Computed values

Sr₂Mg₃S₅ (P3) | r2SCAN | volume of the unit cell (Z = 8) 1757 Å³
CaMg₅Bi₃ (C2/c) | r2SCAN | volume of the unit cell (Z = 16) 4090 Å³
Ge3SnPb4 (Cm) | SevenNet-l3i5 (machine-learned potential) (remark: doubtful: it relaxed to a cell whose proportions differ from the given one's by over 8%) | volume of the unit cell (16 atoms) 559.7 Å³
HfNbC₂ (Pmmm) | PBE | volume of the unit cell (Z = 1) 47.40 Å³
ruthenium disulfide (P4₂/mnm) | MACE-MPA-0 (machine-learned potential) | volume of the unit cell (Z = 2) 104.9 Å³
GeSnSe₂ (C2/m) | r2SCAN | volume of the unit cell 198.6 Å³ | number of formula units Z 2
Cu₃BiSe₄ (P-43m) | r2SCAN | volume of the unit cell 187.3 Å³ | number of formula units Z 1
In₂Sn (Fm-3m) | PBEsol | volume of the unit cell 359.2 Å³ | number of formula units Z 4